DFT results

## ordered Cd$_{0.2}$Zn$_{0.8}$O [I$\bar{4}$m2, No. 119]
DFT (r2SCAN) results
B/G ratio: 4.31
v$_l$: 5.53 km s⁻¹
v$_t$: 2.33 km s⁻¹
v$_m$: 2.64 km s⁻¹
T$_{Debye}$: 337 K
minimal lattice thermal conductivity (k$_{min}$): 1.0 W/(m·K)

## MnUF$_6$·3H$_2$O [C2/c, No. 15]
r2SCAN+U results
B/G ratio: 2.12
v$_l$: 4.34 km s⁻¹
v$_t$: 2.34 km s⁻¹
v$_m$: 2.61 km s⁻¹
T$_{Debye}$: 359 K
minimal lattice thermal conductivity (k$_{min}$): 1.1 W/(m·K)

## TiMnB4 [P6/mmm]
DFT (r2SCAN) results
remark: metallic, and in good metals electrons carry most of the heat
B/G ratio: 1.09
v$_l$: 10.3 km s⁻¹
v$_t$: 6.61 km s⁻¹
v$_m$: 7.25 km s⁻¹
T$_{Debye}$: 1073 K
minimal lattice thermal conductivity (k$_{min}$): 3.2 W/(m·K)

## intermetallic La$_4$PtAl$_{12}$ [Im$\bar{3}$m, No. 229]
DFT (r2SCAN) results
remark: metallic, and in good metals electrons carry most of the heat
B/G ratio: 1.26
v$_l$: 5.67 km s⁻¹
v$_t$: 3.52 km s⁻¹
v$_m$: 3.88 km s⁻¹
T$_{Debye}$: 420 K
minimal lattice thermal conductivity (k$_{min}$): 0.93 W/(m·K)